LaPoF [P63/mmc], (10-10) surface by r²SCAN → VBM depth below vacuum 4.37 eV
sodium monouranate (Na₂UO₄) [Pbam, #55], (100) surface plane, slab thickness = 5.7 Å by GGA-PBEsol → VBM depth below vacuum 5.41 eV
(101̄0) phenacite-type germanium nitride surface, outermost layer Ge, subsurface N, from the bulk band edges by r²SCAN → VBM depth below vacuum 6.05 eV
Sr2ZnPAs [P21/m], (100) surface, 7.0 Å film by HISS → VBM depth below vacuum 3.67 eV
(110) PdK₂P₂ surface [Cmcm, #63], outermost layer K, subsurface P, from the bulk band edges by HSE → VBM depth below vacuum 2.23 eV
(201̄) Al₂Ga₂InSb₅ surface [C2, #5] by r2SCAN+rVV10 → VBM depth below vacuum 4.87 eV
Sr5CaTe6 [C2/m], (10-1) surface, ending in Sr5CaTe6 over Sr5CaTe6, from the bulk band edges by HSE → VBM depth below vacuum 4.87 eV
(011) IrGaS surface [Pmn2₁, #31], outermost layer a half-occupied layer of Ga, subsurface S, from the bulk band edges by HSE → VBM depth below vacuum 4.94 eV
(101̄) CrBaSeO₆ surface [C2, #5], outermost layer O, subsurface BaCrSeO₃, from the bulk band edges by HSE → VBM depth below vacuum 6.72 eV
Cu2AlBS4 [I-4], (100) surface, 10.1 Å film by r2SCAN+rVV10 → VBM depth below vacuum 5.79 eV
(010) In₂Te₂S surface [Imm2, #44], outermost layer InTe, subsurface S, from the bulk band edges by HSE → VBM depth below vacuum 6.29 eV
TlGaTe2 [I4/mcm], (101) surface, ending in Te over TlGa, from the bulk band edges by HSE → VBM depth below vacuum 4.93 eV
(311) half-Heusler yttrium platinum antimonide surface, outermost layer Y, subsurface Sb, from the bulk band edges by HSE → VBM depth below vacuum 2.87 eV
Cs3NaPt2(CN)8·3H2O [C2/c], (11-1) surface, ending in H over N2H, from the bulk band edges by HSE → VBM depth below vacuum 6.79 eV
Sr2ZnO3 [Pnma], (101) surface, ending in Sr over 2 O and Sr, from the bulk band edges by r²SCAN → VBM depth below vacuum 2.71 eV
strontium zinc niobate (Sr₃ZnNb₂O₉) [P3̄m1, #164], (112̄1) surface plane, outermost layer O (out of NbO₂), subsurface NbO (out of NbO₂) and SrO, from the bulk band edges by HSE → VBM depth below vacuum 7.10 eV
ZnAs [Pbca], (111) surface by r2SCAN+rVV10 → VBM depth below vacuum 4.59 eV
AgAlTeS [Cc], (11-1) surface, ending in Ag over S, from the bulk band edges by r2SCAN+rVV10 → VBM depth below vacuum 5.52 eV
(111) double perovskite YNMO surface, outermost layer 3 O, subsurface O, from the bulk band edges by HSE → VBM depth below vacuum 7.11 eV
ZrCu₂S₃, neutral antisite Cu on the S sublattice (CuS) (next to 3 Cu and 1 Zr) in a sheet, simulation box of 36 atoms by HSE (remark: doubtful) → VBM depth below vacuum 4.65 eV
SnS2 [I-42d], (110) surface, 6.1 Å film by r²SCAN → VBM depth below vacuum 6.77 eV [experiment: SnS2 (P-3m1): surface ionisation energy 6.44 eV (single crystal, 300 K, slight surface contamination, possible band bending, XPS)]
Zn2SnO4 [Cmmm], (111) surface, ending in 2 O over Zn, from the bulk band edges by HSE → VBM depth below vacuum 7.23 eV [experiment: Zn2SnO4 (Fd-3m): surface ionisation energy 7.94 eV]
cesium lead carbonate fluoride (CsPb(CO₃)F) [P6̄m2, #187], (0001) surface plane, outermost layer CsF, subsurface PbCO₃, from the bulk band edges by r²SCAN → VBM depth below vacuum 3.49 eV
(110) MnKHP₃O₁₀ surface [C2/c, #15], outermost layer a half-occupied layer of MnH, subsurface K, from the bulk band edges by HSE → VBM depth below vacuum 7.40 eV